Simulation summary

crystal, symmetry, theory, estimated energy separation from the Ce³⁺ 5d state to the conduction band minimum [eV]
LaYB2O6, P-1, "PBEsol, at the ground state's structure", 0.76